Calculated properties

r2SCAN+rVV10 predicts that an YB4(100) (P4/mbm)/CuBr(111)A (F-43m) stack has a shortest distance across of 1.96 Å and an interface dipole of -2.59 eV. DFT (r2SCAN) predicts that CaMn6P4 (P-6m2) has an electrons per atom (filled shells, Mn 3d) of 5.7, a band centre from the Fermi level (filled shells, Mn 3d) of -2.96 eV, an electrons per atom (filled shells, P 3p) of 4.2 and a band centre from the Fermi level (filled shells, P 3p) of -4.25 eV.